Simulation summary

HSE06 + SOC run on CdO (cadmium monoxide) (space group R3m, #160), n-type conduction finished: absolute Seebeck coefficient S(T = 900 K) at doping level N = 1e+18 cm⁻³ = -410 μV K⁻¹, absolute Seebeck coefficient S(T = 900 K) at doping level N = 1e+19 cm⁻³ = -223 μV K⁻¹, absolute Seebeck coefficient S(T = 900 K) at doping level N = 1e+20 cm⁻³ = -83 μV K⁻¹
r2SCAN run on ordered Mg0.75Zn0.25Pd3 (space group P4/mmm, #123) finished: 4d orbital population per Pd atom (occupied states) = 9.5, occupied Pd 4d band centre relative to EF = -2.59 eV, 3d orbital population per Zn atom (occupied states) = 10, occupied Zn 3d band centre relative to EF = -7.00 eV